- Ba2Cd2Au4ZnCu [C222]: HISS volume per atom 24.6 Å^3/atom
- Lu₂AsBi [R-3m]: DFT-PBEsol softest optical mode frequency at q = 0 (negative if unstable) 87.43 cm⁻¹
- Mo₂TaZr [Imm2]: DFT-r2SCAN electron occupation of the 4d subshell per zirconium atom 3.1, occupied Zr 4d band center relative to the Fermi level -1.89 eV, electron occupation of the 5d subshell per tantalum atom 3.9, occupied Ta 5d band center relative to the Fermi level -1.91 eV, electron occupation of the 4d subshell per molybdenum atom 5.3, occupied Mo 4d band center relative to the Fermi level -1.89 eV
- Sc₃Si₅ [Fdd2]: DFT-r2SCAN superconducting energy gap 0.029 meV, London penetration depth λ_L 71 nm, coherence length 2400 nm, γ (with electron-phonon mass enhancement) 8.7 mJ/(K² mol of formula units), spin-summed density of states at the Fermi energy 0.34 per eV per atom, free-carrier plasma frequency 3.2 eV
- Ca2Pd6Sb3 [P-62m], (10-10) surface, 19.7 Å film: DFT-r2SCAN vacuum work function 3.88 eV
- SbTeSe [C2/m]: r2SCAN+rVV10 average on-site harmonic force constant for antimony 95 N/m, average on-site harmonic force constant for tellurium 75 N/m, average on-site harmonic force constant for selenium 87 N/m
- InMgHo(10-10) slab [P-62m], Mg termination above InMgHo: DFT-r2SCAN vacuum work function 3.48 eV
- Sb₈Se₃S₉ [P-1]: r2SCAN+rVV10 (remark: without LO-TO splitting) highest-frequency Γ mode without LO–TO splitting 332 cm⁻¹